* TlCuSn2S4 (Cmcm): r²SCAN field gradient Vzz (Tl) 7.51 ×10²¹ V/m², field gradient's asymmetry (Tl) 0.51, field gradient Vzz (Cu) 3.10 ×10²¹ V/m², field gradient's asymmetry (Cu) 0.60, quadrupole coupling size (Cu) 16.5 MHz, highest NQR line (Cu) 8.73 MHz
* Sr6In3Al (P21/m): r²SCAN field gradient Vzz (Al) 2.01 ×10²¹ V/m², field gradient's asymmetry (Al) 0.62, quadrupole coupling size (Al) 7.14 MHz, highest NQR line (Al) 2.01 MHz
* Rb₂Pt₃S₄ (Fmmm): r²SCAN+rVV10 field gradient Vzz (Rb) -2.91 ×10²¹ V/m², field gradient's asymmetry (Rb) 0.17, quadrupole coupling size (Rb) 9.39 MHz, highest NQR line (Rb) 4.72 MHz, field gradient Vzz (S) -3.93 ×10²¹ V/m², field gradient's asymmetry (S) 0.13
* Ca₂Ni₅Ga₄ (Fmmm): r²SCAN field gradient Vzz (Ca) 1.75 ×10²¹ V/m², field gradient's asymmetry (Ca) 0.94, quadrupole coupling size (Ca) 1.72 MHz, highest NQR line (Ca) 0.334 MHz, field gradient Vzz (Ga) -9.08 ×10²¹ V/m², field gradient's asymmetry (Ga) 0.48